DFT results

tetragonal ScIr2SiB (I4mm, no. 107) by DFT (r2SCAN) => unit-cell volume 137.9 Å³, number of atoms in the cell 10, volume per atom 13.79 Å³
monoclinic Ba6Ga2O (P2_1/c, no. 14) by DFT (r2SCAN) => unit-cell volume 694.8 Å³, number of atoms in the cell 18
hexagonal InGaSb (P6_3/mmc, no. 194) by SevenNet-l3i5 (machine-learned potential) => unit-cell volume 155.7 Å³, number of atoms in the cell 6
orthorhombic LaCu3 (Pnma, no. 62) by DFT (r2SCAN) => unit-cell volume (Z = 4) 280.6 Å³